BaMg12 [I4/mmm] / r²SCAN / Ba-5d N(EF) per eV per Ba atom 1.10
tritin tetroxide (Sn3O4) [P2_1/c], interstitial H (H_i) / HSE / ε(+/−) − Ev 2.14 eV / Ec − ε(+/−) 0.37 eV